At the r2SCAN+rVV10 shifted to the HSE06 gap level, C6H8N2O2S2 in No. 14 shows a refractive index at long wavelengths of 1.80, an electronic permittivity of 3.23, a refractive index at 589 nm of 1.84, a birefringence at long wavelengths of 0.201, a birefringence at 589 nm of 0.243 and a Abbe number of 22.
At the r2SCAN shifted to the HSE06 gap level, Rb2PF6Cl in No. 12 shows a refractive index at long wavelengths of 1.44, an electronic permittivity of 2.09, a refractive index at 589 nm of 1.45, a birefringence at long wavelengths of 0.014, a birefringence at 589 nm of 0.015 and a Abbe number of 73.
According to r2SCAN+rVV10 shifted to the HSE06 gap, Sr4SnTe5 in I4/mmm has a refractive index at long wavelengths of 3.00, an electronic permittivity of 9.01, a birefringence at long wavelengths of 0.498, a birefringence at 589 nm of 0.933 and an onset of direct absorption at 1 per μm of 1.22 eV.
According to r2SCAN shifted to the HSE06 gap, LiAlSiO4·H2O in Pna21 has a refractive index at long wavelengths of 1.51, an electronic permittivity of 2.27, a refractive index at 589 nm of 1.52, a birefringence at long wavelengths of 0.022, a birefringence at 589 nm of 0.022 and a Abbe number of 80.
At the r2SCAN+rVV10 shifted to the HSE06 gap level, HgNpSnCl6 in P312 shows a refractive index at long wavelengths of 1.96, an electronic permittivity of 3.84, a refractive index at 589 nm of 1.85, a birefringence at long wavelengths of 0.055, a birefringence at 589 nm of 0.186 and an onset of direct absorption at 1 per μm of 1.58 eV.
According to r2SCAN+rVV10 shifted to the HSE06 gap, ZrNp2Cs2Se6 in No. 12 has a refractive index at long wavelengths of 2.62, an electronic permittivity of 6.85, a birefringence at long wavelengths of 0.593, a birefringence at 589 nm of 0.604 and an onset of direct absorption at 1 per μm of 1.50 eV.
At the r2SCAN shifted to the HSE06 gap level, MnZrSe3 in C2/m shows a refractive index at long wavelengths of 3.11, an electronic permittivity of 9.68, a refractive index at 589 nm of 3.77, a birefringence at long wavelengths of 0.049, a birefringence at 589 nm of 0.447 and an onset of direct absorption at 1 per μm of 1.68 eV.
At the r2SCAN+U shifted to the HSE06 gap level, Fe10OF19 in Amm2 shows a refractive index at long wavelengths of 1.61, an electronic permittivity of 2.58, a refractive index at 589 nm of 1.65, a birefringence at long wavelengths of 0.082, a birefringence at 589 nm of 0.114 and an onset of direct absorption at 1 per μm of 3.30 eV.
At the r2SCAN shifted to the HSE06 gap level, TiNp2Na3S6 in No. 12 shows a refractive index at long wavelengths of 2.89, an electronic permittivity of 8.33, a birefringence at long wavelengths of 1.262, a birefringence at 589 nm of 1.472, an onset of direct absorption at 1 per μm of 1.21 eV and a computed onset above band gap of 0.29 eV.
At the r2SCAN+U shifted to the HSE06 gap level, CsWH2F8 in P-1 shows a refractive index at long wavelengths of 1.47, an electronic permittivity of 2.17, a refractive index at 589 nm of 1.49, a birefringence at long wavelengths of 0.042, a birefringence at 589 nm of 0.044 and an onset of direct absorption at 1 per μm of 6.15 eV.
According to r2SCAN shifted to the HSE06 gap, Zr2(PO4)2(SO4) in Cc has a refractive index at long wavelengths of 1.64, an electronic permittivity of 2.68, a refractive index at 589 nm of 1.66, a birefringence at long wavelengths of 0.014, a birefringence at 589 nm of 0.015 and a Abbe number of 46.
At the r2SCAN shifted to the HSE06 gap level, half-Heusler RhZrSb shows a refractive index at long wavelengths of 3.79, an electronic permittivity of 14.4, a refractive index at 589 nm of 4.60, an onset of direct absorption at 1 per μm of 2.49 eV, a computed onset above band gap of 0.95 eV and an onset of direct absorption at 10 per μm of 2.53 eV.
According to r2SCAN+rVV10 shifted to the HSE06 gap, C12H18N2O3S in P-1 has a refractive index at long wavelengths of 1.69, an electronic permittivity of 2.84, a refractive index at 589 nm of 1.72, a birefringence at long wavelengths of 0.221, a birefringence at 589 nm of 0.249 and a Abbe number of 31.
At the r2SCAN+rVV10 shifted to the HSE06 gap level, NpBa2Cs3S6 in No. 12 shows a refractive index at long wavelengths of 2.13, an electronic permittivity of 4.55, a refractive index at 589 nm of 2.33, a birefringence at long wavelengths of 0.060, a birefringence at 589 nm of 0.090 and an onset of direct absorption at 1 per μm of 2.22 eV.
At the r2SCAN shifted to the HSE06 gap level, Pb2(CO3)Br2 in P4/mbm shows a refractive index at long wavelengths of 2.18, an electronic permittivity of 4.77, a refractive index at 589 nm of 2.28, a birefringence at long wavelengths of 0.041, a birefringence at 589 nm of 0.059 and a Abbe number of 17.
At the r2SCAN shifted to the HSE06 gap level, CuLaSrTlO5 in No. 99 shows a refractive index at long wavelengths of 2.40, an electronic permittivity of 5.76, a refractive index at 589 nm of 2.62, a birefringence at long wavelengths of 0.187, a birefringence at 589 nm of 0.149 and an onset of direct absorption at 1 per μm of 2.79 eV.
According to r2SCAN shifted to the HSE06 gap, LaSe2F in Cm has a refractive index at long wavelengths of 2.59, an electronic permittivity of 6.73, a refractive index at 589 nm of 2.86, a birefringence at long wavelengths of 0.480, a birefringence at 589 nm of 0.864 and an onset of direct absorption at 1 per μm of 1.70 eV.
According to r2SCAN+rVV10 shifted to the HSE06 gap, AuRb3Cl2 in No. 139 has a refractive index at long wavelengths of 1.77, an electronic permittivity of 3.15, a refractive index at 589 nm of 1.85, a birefringence at long wavelengths of 0.033, a birefringence at 589 nm of 0.059 and a Abbe number of 12.
At the r2SCAN+U shifted to the HSE06 gap level, RaV2O5 in Pmmn shows a refractive index at long wavelengths of 1.98, an electronic permittivity of 3.93, a refractive index at 589 nm of 2.04, a birefringence at long wavelengths of 0.130, a birefringence at 589 nm of 0.121 and a Abbe number of 23.
At the r2SCAN+rVV10 shifted to the HSE06 gap level, LuBr3 in R-3 shows a refractive index at long wavelengths of 1.89, an electronic permittivity of 3.58, a refractive index at 589 nm of 1.94, a birefringence at long wavelengths of 0.027, a birefringence at 589 nm of 0.030 and a Abbe number of 30.
At the r2SCAN shifted to the HSE06 gap level, Ti2ScBiBa2O9 in No. 65 shows a refractive index at long wavelengths of 2.37, an electronic permittivity of 5.63, a refractive index at 589 nm of 2.48, a birefringence at long wavelengths of 0.025, a birefringence at 589 nm of 0.028 and a Abbe number of 18.
At the r2SCAN+rVV10 shifted to the HSE06 gap level, In2Te2S in C2/m shows a refractive index at long wavelengths of 2.64, an electronic permittivity of 6.96, a refractive index at 589 nm of 3.00, a birefringence at long wavelengths of 0.051, a birefringence at 589 nm of 0.248 and an onset of direct absorption at 1 per μm of 2.23 eV.
According to r2SCAN+rVV10 shifted to the HSE06 gap, C6H9NO4 in No. 19 has a refractive index at long wavelengths of 1.62, an electronic permittivity of 2.62, a refractive index at 589 nm of 1.63, a birefringence at long wavelengths of 0.056, a birefringence at 589 nm of 0.060 and a Abbe number of 62.
At the r2SCAN shifted to the HSE06 gap level, GaSrCsF6 in No. 149 shows a refractive index at long wavelengths of 1.39, an electronic permittivity of 1.93, a refractive index at 589 nm of 1.39, a birefringence at long wavelengths of 0.012, a birefringence at 589 nm of 0.013 and a Abbe number of 93.
According to r2SCAN+U shifted to the HSE06 gap, VBaAs2O8 in No. 14 has a refractive index at long wavelengths of 1.80, an electronic permittivity of 3.24, a refractive index at 589 nm of 1.82, a birefringence at long wavelengths of 0.060, a birefringence at 589 nm of 0.063 and a Abbe number of 45.
At the r2SCAN shifted to the HSE06 gap level, ZrCe2Ca3P6 in No. 12 shows a refractive index at long wavelengths of 3.71, an electronic permittivity of 13.8, a refractive index at 589 nm of 3.67, a birefringence at long wavelengths of 0.432, a birefringence at 589 nm of 0.743 and an onset of direct absorption at 1 per μm of 1.38 eV.
At the r2SCAN+rVV10 shifted to the HSE06 gap level, LaBaNaBr6 in No. 163 shows a refractive index at long wavelengths of 1.73, an electronic permittivity of 3.01, a refractive index at 589 nm of 1.76, a birefringence at long wavelengths of 0.011, a birefringence at 589 nm of 0.012 and a Abbe number of 34.
At the r2SCAN shifted to the HSE06 gap level, ZrMgN2 in No. 166 shows a refractive index at long wavelengths of 2.67, an electronic permittivity of 7.11, a refractive index at 589 nm of 2.86, a birefringence at long wavelengths of 0.209, a birefringence at 589 nm of 0.244 and an onset of direct absorption at 1 per μm of 3.18 eV.
According to r2SCAN shifted to the HSE06 gap, HfAgSi2O7 in No. 5 has a refractive index at long wavelengths of 2.01, an electronic permittivity of 4.05, a refractive index at 589 nm of 2.62, a birefringence at long wavelengths of 0.301, a birefringence at 589 nm of 0.781 and an onset of direct absorption at 1 per μm of 2.18 eV.
At the r2SCAN+rVV10 shifted to the HSE06 gap level, C6H3N3O9 in P21 shows a refractive index at long wavelengths of 1.92, an electronic permittivity of 3.68, a refractive index at 589 nm of 2.03, a birefringence at long wavelengths of 0.465, a birefringence at 589 nm of 0.563 and a Abbe number of 9.6.
At the r2SCAN+rVV10 shifted to the HSE06 gap level, AuCs2Cl5 in No. 107 shows a refractive index at long wavelengths of 2.00, an electronic permittivity of 4.00, a refractive index at 589 nm of 3.46, a birefringence at long wavelengths of 0.330, a birefringence at 589 nm of 1.164 and an onset of direct absorption at 1 per μm of 2.06 eV.
According to r2SCAN+rVV10 shifted to the HSE06 gap, Sm(NH2SO3)3·H2O in P-1 has a refractive index at long wavelengths of 1.61, an electronic permittivity of 2.59, a refractive index at 589 nm of 1.62, a birefringence at long wavelengths of 0.031, a birefringence at 589 nm of 0.032 and a Abbe number of 75.